compound, space group, method, calculated density [g/cc], energy relative to competing phases [meV/atom], cohesive energy E_c [eV atom⁻¹], DOS at E_F [per eV per atom]
CaMg₃, Fm3̄m, r2SCAN, 1.81, 44, 1.86, 0.46